{"formula": "lanthanum copper oxyselenide", "sg": "P4/nmm", "xc": "r2SCANh", "formation enthalpy [eV per atom]": -2.29}
{"formula": "CsAmCdPo3", "sg": "Cmcm", "xc": "r2SCAN+rVV10", "formation enthalpy [eV per atom]": -0.95}